Within r2SCAN+rVV10 shifted to the HSE06 gap, KGa2UCl8 in P2/m is found to have a theoretical onset above band gap of 0.00 eV, an onset of direct absorption at 10 per μm of 1.70 eV, a direct absorption at 589 nm of 7.9 per μm and an efficiency of an ideal solar cell 0.5 μm thick by direct absorption of 29.5 %.